CaMgMo₂N₄ in P-3m1 by derived from AFQMC on cohesion (with the RPA's size correction) → correlation component E_coh^corr of the cohesive energy 3.73 eV/atom